BiTlSe$_2$ (space group No. 12) by PET-OMAD-S (machine-learned potential) -> average linear CTE at 300 K 21.13 10⁻⁶/K, overall Grueneisen parameter (T = 300 K) 1.717, isobaric heat capacity at 300 K 101.44 J/(mol K), 298.15 K entropy 206.60 J/(mol K)
Ni2PrGe2 (space group I4/mmm) by r2SCAN, quasi-harmonic to first order, at constant pressure, with the electrons' part, if any -> C$_p$(300 K) from r2SCAN 123.0 J/(mol K)
Al$_2$YGe$_2$ (space group No. 164), element: Ge by PBEsol, harmonic -> upper bound over lower bound of the lowest phononic bandgap from DFT-PBEsol (taken as 1 without a gap) 1.22, phonon zero-point energy (ZPE) with the PBEsol functional 35.5 meV per atom, S$_{vib}$ (298 K, PBEsol) 154.5 J/(mol K), PBEsol germanium phonon band center 164 1/cm, PBEsol ⟨F⟩ of Ge 140 N/m, PBEsol rms displacement of Ge along one axis at 0 K 0.0422 Å
Dy2AuAl6Si4 (space group R-3m) by PBEsol, quasi-harmonic to first order, at constant pressure, with the electrons' part, if any -> PBEsol specific heat at constant pressure at 300 K 295 J/(mol K)
B2 RuZr (space group No. 221) by GGA-PBE -> average linear CTE at 300 K 6.996 10⁻⁶/K, overall Grueneisen parameter (T = 300 K) 1.691, isobaric heat capacity at 300 K 48.22 J/(mol K), 298.15 K entropy 65.18 J/(mol K)
TiTaCN (space group P4/mmm) by GGA-PBEsol -> lowest q = 0 optical phonon frequency ν$_{opt}$ (minus sign if imaginary) 215.3 1/cm, average linear CTE at 300 K 5.946 10⁻⁶/K, basal-plane linear expansion coefficient α$_⊥$ at 300 K 5.954 10⁻⁶/K, α$_c$ at 300 K 5.931 10⁻⁶/K, overall Grueneisen parameter (T = 300 K) 1.891, isobaric heat capacity at 300 K 75.24 J/(mol K)
AlH3 (space group R-3c), at 6 GPa by GGA-PBEsol -> 298.15 K entropy 28.892 J/(mol K); vs experiment: AlH3 (hexagonal, R-3c) at ambient pressure: standard entropy 30 J/(mol K) (298.15 K)
PtAl3 (space group P-6m2) by GGA-PBEsol -> 298.15 K entropy 120.92 J/(mol K)
Ba$_4$TeSe$_3$ (space group No. 221) by PET-OMAD-S (machine-learned potential) -> average linear CTE at 300 K 16.21 10⁻⁶/K, overall Grueneisen parameter (T = 300 K) 1.590, isobaric heat capacity at 300 K 200.96 J/(mol K), 298.15 K entropy 386.16 J/(mol K)
Cs2Pb2ClF5 (space group Imm2) by PBEsol, harmonic -> upper bound over lower bound of the lowest phononic bandgap from DFT-PBEsol (taken as 1 without a gap) 1, phonon zero-point energy (ZPE) with the PBEsol functional 22.1 meV per atom, S$_{vib}$ (298 K, PBEsol) 451 J/(mol K)
Li$_3$NaTe$_2$ (space group No. 224) by GGA-PBEsol -> average ε$_∞$ 4.850, average linear CTE at 300 K 25.99 10⁻⁶/K, overall Grueneisen parameter (T = 300 K) 1.272, isobaric heat capacity at 300 K 143.34 J/(mol K), 298.15 K entropy 203.70 J/(mol K), isotropically averaged refractive index n(λ → ∞) 2.202
stannite CdCu$_2$SiTe$_4$ (space group No. 121), element: Cu by PBEsol, harmonic -> upper bound over lower bound of the lowest phononic bandgap from DFT-PBEsol (taken as 1 without a gap) 1.7, phonon zero-point energy (ZPE) with the PBEsol functional 26.0 meV per atom, S$_{vib}$ (298 K, PBEsol) 323.2 J/(mol K), PBEsol copper phonon band center 131 1/cm, PBEsol ⟨F⟩ of Cu 76 N/m, PBEsol rms displacement of Cu along one axis at 0 K 0.0522 Å
Pt$_3$Th$_3$Sb$_4$ (space group No. 220) by PET-MAD, harmonic, on a structure that the potential relaxed and DFT didn't -> ω$_{upper}$/ω$_{lower}$ of the lowest phonon gap (MLIP, 1 if none) 1.09, E$_{ZP}$ (ML potential) 20.5 meV per atom, harmonic lattice entropy at 298 K from ML force field phonons 426 J/(mol K)
CaBe2Ge2-type As2NdNi2 by PBEsol, quasi-harmonic to first order, at constant pressure, with the electrons' part, if any -> PBEsol specific heat at constant pressure at 300 K 122.0 J/(mol K)
Ca3B2AsH9 (space group P21) by a learned potential, harmonic, on a structure that the potential relaxed and DFT didn't -> ω$_{upper}$/ω$_{lower}$ of the lowest phonon gap (MLIP, 1 if none) 1.04, E$_{ZP}$ (ML potential) 165.2 meV per atom, harmonic lattice entropy at 298 K from ML force field phonons 219 J/(mol K)
GeSi$_7$ (space group No. 156) by GGA-PBEsol -> 298.15 K entropy 170.72 J/(mol K)